We ran Boltzmann equation in r2SCAN on Nb3N2 in R-3c (remark: without scattering by electrons; metallic, and in good metals electrons carry most of the heat; the lattice part leaves out scattering by electrons, so may be too high) and found that its electronic thermal conductivity by Wiedemann Franz at 300 K (r2SCAN) is 16.00 W/(m K), its ratio of the best direction's lattice thermal conductivity to the worst's at 300 K by the Boltzmann equation in r2SCAN is 1.01, its lattice thermal conductivity in its worst direction at 300 K by the Boltzmann equation in r2SCAN is 57.30 W/(m K) and its mean lattice thermal conductivity at 300 K by the Boltzmann equation in r2SCAN is 57.73 W/(m K).
When Hg₂Ca₃Se₅ in #119 is calculated with HSE06, the complexity factor of the holes in HSE06 is 1.2, the hole mass in HSE06, in the lightest direction is 0.93 mₑ, the least vertical distance from the holes' band to the next, near its edge, in HSE06 is 0.08 eV, the assured complexity factor of the holes in HSE06 is 1.2 and the assured density-of-states mass of the holes in HSE06 is 1.55 mₑ.
We ran r²SCAN on strontium aluminum tantalate in #123 and found that its elastic constant (C11) is 384 GPa, its elastic constant (C12) is 101 GPa, its elastic constant (C13) is 105 GPa, its elastic constant (C33) is 296 GPa, its elastic constant (C44) is 123 GPa and its elastic constant (C66) is 127 GPa.
We ran r2SCAN+rVV10 on 1L-ZrNBr/1L-In2Se3-oct and found that its binding energy is 12.67 meV/Å², its spacing is 3.542 Å and its interface dipole is -0.081 eV.
When ReMg₂LiH₆ in #166 is calculated with r²SCAN, the electron mass (in the ab plane) is 1.6 m_e and the electron mass (along c) is 5.8 m_e.
We ran r2SCAN shifted to the HSE06 gap on Cu2HgO in I41/amd and found that its refractive index at 589 nm (across c) is 4.13 and its refractive index at 589 nm (along c) is 3.27.
We ran r2SCAN+rVV10 on K3AgS2 in R-3c and found that its gap slope with pressure is 125 meV/GPa, its theoretical gap slope with log volume is -2.81 eV, its theoretical least direct gap slope with log volume is -2.57 eV and its hydrostatic bulk modulus is 22.5 GPa.
We ran r2SCAN with HSE06 band edges on S vacancy in Dy2OS2 in Pnma (site 4c at 0.4 0.25 0.01, in the growth that favours it most) (remark: further charges may be stable) and found that its formation energy with Fermi level at valence band top (charge +2) is -2.54 eV, its formation energy with Fermi level at valence band top (charge +1) is -0.52 eV and its formation energy with Fermi level at valence band top (charge 0) is 2.22 eV.